First-principles data

## La₂Bi₇O₁₄ (space group P1)
HSE06 results
calculated band gap Eg: 1.1 eV

## HfSiO₄(100) on a MgH₂(110) substrate
r2SCAN+rVV10 with HSE06 band edges results
band offset VBM(HfSiO₄) − VBM(MgH₂): -2.19 eV
band offset CBM(HfSiO₄) − CBM(MgH₂): 0.22 eV

## InSe3 (space group P1)
r2SCAN+rVV10 results
volume per atom: 28 Å3/atom

## Ta₂Nb₄CN₅ (space group C2/m), (100)-oriented surface, 5.6 Å film
HSE06 results
work function: 3.4 eV

## ScNiRhAl (space group F-43m)
r²SCAN results
reflectance at a wavelength of 450 nm: 41 %
reflectance at a wavelength of 550 nm: 39 %
reflectance at a wavelength of 633 nm: 41 %
reflectance at a wavelength of 650 nm: 45 %

## Ca2GeSiN4 (space group I-4), electrons
r2SCAN+SOC results
Seebeck coefficient at 600 K and a carrier concentration of 1e+18 cm⁻³: -613 uV/K
Seebeck coefficient at 600 K and a carrier concentration of 1e+19 cm⁻³: -421 uV/K
Seebeck coefficient at 600 K and a carrier concentration of 1e+20 cm⁻³: -266 uV/K
Seebeck coefficient at 600 K and a carrier concentration of 1e+21 cm⁻³: -166 uV/K

## NaLi2Rh3O6 (space group C2/m)
r2SCAN shifted to the HSE06 gap results
direct absorption onset at α = 1 μm⁻¹: 3.28 eV
calculated absorption onset relative to the band gap: 0.07 eV
direct absorption onset at α = 10 μm⁻¹: 3.54 eV
direct optical absorption coefficient α at λ = 589 nm: 0.00 per μm
theoretical maximum power conversion efficiency of a 0.5 μm thick solar cell from direct absorption: 2.3 %

## Pd₃B(010)/AlN(112̄0) interface
r2SCAN+rVV10 with HSE06 band edges results
remark: this method failed a lab check: a barrier's change between two metals on one substrate
electron injection barrier: 3.17 eV
hole injection barrier: 2.48 eV

## Fe₄AlSi₃ (space group P4/mmm), Zn interstitial
r²SCAN results
remark: with one Fe atom pushed out of its site
voltage on addition of one Zn atom: -3.75 V
ΔV_rel(Zn_i): 27.8 Å3

## Sr2Bi2O5 (space group Pnma), neutral O vacancy, site 4c at 0.26 0.25 0.63, O-rich
r²SCAN results
defect formation energy: 3.0 eV

## Zr6SnPb (space group P-6m2), 1 + 1 superlattice
optB88-vdW results
remark: doubtful: it includes the strain energy of another functional's geometry
formation energy per atom: -0.2 eV per atom

## Cu₅Sn (space group C2/m)
r²SCAN results
ρλ along the worst axis: 8.96 ×10⁻¹⁶ Ω m²

## CuBS2 (space group I-42d), +4.5% uniaxial strain along [001]
PBEsol results
lowest zone-center optical phonon frequency (negative if imaginary): 106.6 cm⁻¹
average lattice thermal conductivity at 300 K: 13.69 W m⁻¹ K⁻¹
lattice contribution to the thermal conductivity normal to the c axis at 300 K: 13.13 W m⁻¹ K⁻¹
lattice contribution to the c-axis thermal conductivity at 300 K: 14.80 W m⁻¹ K⁻¹
direction-averaged lattice contribution to the thermal conductivity at 300 K with every element isotopically pure: 13.88 W m⁻¹ K⁻¹

## Sr₁₁GaSb₉ (space group Iba2)
r2SCAN+rVV10 results
bulk modulus B: 35 GPa

## K₂PaMoO₆ (space group I4/mmm)
r²SCAN results
energy above the ground-state hull: 71 meV/atom
atomisation energy per atom: 5.81 eV per atom
crystallographic density Dx: 5.78 g cm⁻³
E_form (SOC): -2.748 eV per atom

## La₃MgAlS₇ (space group P6₃), Mg-on-Al antisite
HSE06 results
charge-state transition level (1-/1+) referenced to the VBM: 0.60 eV
charge-state transition level (1-/1+) under the CBM: 2.77 eV